Simulation summary

With r2SCAN+rVV10, we obtain for C14H8F12FeP2 (C2/c) an electrons per atom (filled shells, H 1s) of 0.7, a band centre from the valence band top (filled shells, H 1s) of -6.82 eV, an electrons per atom (filled shells, F 2p) of 5.1 and a band centre from the valence band top (filled shells, F 2p) of -7.01 eV.